Simulation summary

rhombohedral CdInSbS (R3m) was studied in LDA, where its unit cell volume (hexagonal axes) equals 348.9 Å³ and its number of atoms in the cell equals 12.
Within r2SCAN, orthorhombic MoSi2 (Pnma) is found to have a unit cell volume of 168.9 Å³, a number of atoms in the cell of 12 and a volume per atom of 14.08 Å³.
Within PBEsol, tetragonal La2Mn2O3Se2 (I4/mmm) is found to have a cell volume (18 atoms) of 308.0 Å³ and a volume per atom of 17.11 Å³.
CaIrGe2 (Cmcm) was studied in r2SCAN, where its conventional cell volume (Z = 4) equals 320.3 Å³ and its volume per atom equals 20.02 Å³.
tetragonal MnPtNi2 (P4/mmm) was studied in PET-OMat-S (machine-learned potential), where its cell volume equals 50.39 Å³, its number of atoms in the cell equals 4 and its volume per atom equals 12.60 Å³.
Within MACE-MPA-0+D3(BJ) (machine-learned potential), monoclinic Cs2SnSe3 (C2/m) is found to have a cell volume of 940.9 Å³ and a number of atoms in the cell of 24.
TiTaC (R3m) was studied in PBEsol, where its volume of the conventional unit cell (hexagonal axes, Z = 3) equals 119.4 Å³ and its volume per atom equals 13.26 Å³.
Within PBEsol, tetragonal HfZrSe4 (P-4m2) is found to have a unit cell volume of 138.5 Å³, a number of formula units Z of 1 and a volume per atom of 23.08 Å³.
Within r2SCAN, tetragonal AgCr2BiCl8 (I422) (remark: not the ground state) is found to have a volume of the unit cell of 566.6 Å³, a number of formula units Z of 2 and a volume per atom of 23.61 Å³.
Within r2SCAN+D3(BJ)-ATM, CdSc2In (C2/m) is found to have a cell volume (Z = 2) of 174.0 Å³.
monoclinic Sr2ZnTaO5F (Pc) was studied in r2SCAN, where its unit cell volume (20 atoms) equals 260.6 Å³.
Within PBE+D3(BJ), chalcopyrite CuAlSe2 (I-42d) is found to have a unit-cell volume of 351.0 Å³ and a number of formula units Z of 4.
monoclinic Na2LaYTe4 (P2/m) was studied in r2SCAN+rVV10, where its volume of the unit cell (8 atoms) equals 261.3 Å³.
Within LDA, tetragonal TiTaSi2 (P4/mmm) is found to have a cell volume of 63.68 Å³ and a number of formula units Z of 1.
rhombohedral Li2Ca4AgCd (R-3m) was studied in PET-MAD-S 1.6 (machine-learned potential), where its unit cell volume (hexagonal axes, Z = 3) equals 663.5 Å³ and its volume per atom equals 27.65 Å³.
CaCu5-type YFe5 (P6/mmm) was studied in r2SCAN, where its cell volume V equals 89.94 Å³ and its number of formula units Z equals 1.
InTe (I4/mcm) was studied in PBEsol, where its cell volume V equals 486.9 Å³ and its number of formula units Z equals 8.
TiV3Mo2Ru2N4 (C2) was studied in optPBE-vdW, where its unit cell volume equals 275.4 Å³ and its number of formula units Z equals 2.
Within r2SCAN, rhombohedral Li2MgHf2N4 (R-3m) is found to have a unit-cell volume (hexagonal axes) of 282.7 Å³ and a number of atoms in the cell of 27.
Au2SnSTe2 (P3m1) was studied in HSE06, where its unit cell volume (6 atoms) equals 142.0 Å³ and its volume per atom equals 23.66 Å³.
Within MACE-MPA-0 (machine-learned potential), tetragonal Mg2Co3Ni3C2 (P-4m2) is found to have a cell volume V (10 atoms) of 108.6 Å³.
Within r2SCAN+U, CrZr(BO3)2 (P-1) is found to have a conventional cell volume (Z = 1) of 103.9 Å³.
monoclinic WVSn2S8 (C2/m) was studied in PBEsol, where its conventional cell volume equals 520.6 Å³, its number of formula units Z equals 2 and its volume per atom equals 21.69 Å³.
Within r2SCAN, Na2Au3Ge (R-3m) is found to have a cell volume (hexagonal axes, Z = 3) of 353.9 Å³ and a volume per atom of 19.66 Å³.